Calculated properties

[r2SCAN shifted to the HSE06 gap] Na4InRh3O8 (R-3m): refractive index at long wavelengths = 2.17, electronic permittivity = 4.72, refractive index at 589 nm = 2.26, birefringence at long wavelengths = 0.252, birefringence at 589 nm = 0.294, Abbe number = 17
[r2SCAN shifted to the HSE06 gap] K4V2O7 (C2/m): refractive index at long wavelengths = 1.75, electronic permittivity = 3.08, refractive index at 589 nm = 1.79, birefringence at long wavelengths = 0.107, birefringence at 589 nm = 0.112, Abbe number = 29
[r2SCAN shifted to the HSE06 gap] Na3Ca2NpS6 (C2/m): refractive index at long wavelengths = 2.24, electronic permittivity = 5.03, refractive index at 589 nm = 2.48, birefringence at long wavelengths = 0.088, birefringence at 589 nm = 0.169, onset of direct absorption at 1 per μm = 2.01 eV
[r2SCAN shifted to the HSE06 gap+SOC] Cs2TlYF6 (Fm-3m): refractive index at long wavelengths = 1.58, electronic permittivity = 2.50, refractive index at 589 nm = 1.60, Abbe number = 43, onset of direct absorption at 1 per μm = 5.82 eV, calculated onset above band gap = 0.09 eV
[r2SCAN+rVV10 shifted to the HSE06 gap] MnIn2Zr2Se6 (C2/m): refractive index at long wavelengths = 3.49, electronic permittivity = 12.2, refractive index at 589 nm = 3.44, birefringence at long wavelengths = 0.412, birefringence at 589 nm = 0.363, onset of direct absorption at 1 per μm = 1.07 eV
[r2SCAN+rVV10 shifted to the HSE06 gap] K2NpPu2S6 (C2/m): refractive index at long wavelengths = 2.33, electronic permittivity = 5.42, refractive index at 589 nm = 2.90, birefringence at long wavelengths = 0.465, birefringence at 589 nm = 1.216, onset of direct absorption at 1 per μm = 1.99 eV
[r2SCAN+rVV10 shifted to the HSE06 gap] C2H16B9N (P2_1): refractive index at long wavelengths = 1.81, electronic permittivity = 3.26, refractive index at 589 nm = 1.85, birefringence at long wavelengths = 0.247, birefringence at 589 nm = 0.286, Abbe number = 26
[r2SCAN shifted to the HSE06 gap] BaIn2ZrF8 (P2/m): refractive index at long wavelengths = 1.75, electronic permittivity = 3.05, refractive index at 589 nm = 1.81, birefringence at long wavelengths = 0.092, birefringence at 589 nm = 0.136, Abbe number = 16